- orthorhombic Co3In2Ge in Cmmm: DFT-PBEsol lowest q = 0 optical phonon frequency ν_opt (minus sign if imaginary) 77.58 cm-1
- tetragonal Ag2InBS4 in I-4, holes: r²SCAN + spin-orbit coupling thermoelectric power at 300 K and a carrier density of 1e+18 cm⁻³ 593 μV/K, thermoelectric power at 300 K and a carrier density of 1e+19 cm⁻³ 396 μV/K, thermoelectric power at 300 K and a carrier density of 1e+20 cm⁻³ 212 μV/K, thermoelectric power at 300 K and a carrier density of 1e+21 cm⁻³ 87 μV/K
- tetragonal SrPd2As2 in I4/mmm: DFT-r2SCAN unscreened Drude plasma energy 4.86 eV, smallest principal Drude plasma energy ħω_p 4.37 eV, energy of the lowest plasmon mode 3.53 eV, width of the transparency window above the plasmon 0.00 eV, LSPR quality factor −ε′/ε″ (λ = 633 nm) 0.09, αs (opaque sample) 48 %
- tetragonal AgGaSn2 in P4/mmm: WC (remark: without LO-TO splitting) highest Γ-point phonon frequency 125 cm-1